Nb4As3N (P63/mmc) (spin-orbit: if heavy) was studied in anisotropic Eliashberg theory in r2SCAN, where its T_c (anisotropic Eliashberg, r2SCAN, any SOC correction included) equals 1.5 K.
monoclinic Y2BC (C2/m) (spin-orbit: if heavy) was studied in anisotropic Eliashberg theory in r2SCAN, where its T_c (anisotropic Eliashberg, r2SCAN, any SOC correction included) equals 0.3 K.